C4H8N2O3 (P21/c) by r²SCAN+rVV10 → distance to the convex hull 118 meV atom⁻¹, cohesive energy E_c 4.53 eV atom⁻¹, mass per unit volume 1.61 g cm⁻³